## Pb5Se3Te2(010) slab in Immm, #71, 12.5 Å film
DFT (r2SCAN) results
CBM depth below vacuum: 3.42 eV